Computed values

Measurements on CdO (Fm-3m) find a linear thermal expansion coefficient of 14.33 10⁻⁶/K (305 to 1005 K), a heat capacity of 43.4 J/(mol K) (rock-salt) and a standard entropy of 54.8 J/(mol K) (fcc, 298 K). At the DFT-LDA level, rock-salt CdO shows a mean coefficient of linear thermal expansion at T = 300 K of 11.67 ppm/K, a mode-averaged Grüneisen parameter at T = 300 K of 1.943, a heat capacity at constant pressure (300 K) of 45.34 J/(mol K) and an entropy at 298.15 K of 55.76 J/(mol K).
In experiments on NaI (Fm-3m), the linear thermal expansion coefficient is 48 10⁻⁶/K (NaCl type), the Grüneisen parameter is 1.66 (NaCl structure, 298 K, thermodynamic), the heat capacity is 52.09 J/(mol K) (298 K) and the standard entropy is 98.5 J/(mol K) (298 K). According to DFT (PBE), rock-salt NaI has a mean coefficient of linear thermal expansion at T = 300 K of 47.42 ppm/K, a mode-averaged Grüneisen parameter at T = 300 K of 1.847, a heat capacity at constant pressure (300 K) of 52.98 J/(mol K) and an entropy at 298.15 K of 101.10 J/(mol K).
At the PET-OMAD-S (machine-learned potential) level, Pb4SeS3 [Pm-3m, no. 221] shows a mean coefficient of linear thermal expansion at T = 300 K of 26.12 ppm/K, a mode-averaged Grüneisen parameter at T = 300 K of 2.712, a heat capacity at constant pressure (300 K) of 207.20 J/(mol K) and an entropy at 298.15 K of 385.44 J/(mol K).
As measured, SrS (Fm-3m) has a linear thermal expansion coefficient of 14 10⁻⁶/K (rock salt, 298 K), a heat capacity of 49 J/(mol K) and a standard entropy of 68 J/(mol K) (cubic). At the DFT (PBE) level, NaCl-type SrS shows a mean coefficient of linear thermal expansion at T = 300 K of 14.54 ppm/K, a mode-averaged Grüneisen parameter at T = 300 K of 1.496, a heat capacity at constant pressure (300 K) of 48.40 J/(mol K) and an entropy at 298.15 K of 69.90 J/(mol K).